Calculated properties

| compound | symmetry | method | result |
|---|---|---|---|
| tetragonal MgBeSe2 | I-42d | DFT (LDA) | cell volume 326.5 Å³; number of atoms in the cell 16 |
| tetragonal LiLa2CuO2S2 | P-4m2 | DFT-r2SCAN | volume of the conventional unit cell (Z = 1) 136.9 Å³ |